First-principles data

Crystal; Symmetry; Method; Result
NaMo3B8; C2/m; r2SCAN; "volume of the conventional unit cell 212.4 Å³; number of atoms in the cell 24; volume per atom 8.850 Å³"
Nd2W2O9; P-1; MACE-MPA-0+D3(BJ) (machine-learned potential); unit cell volume (26 atoms) 347.3 Å³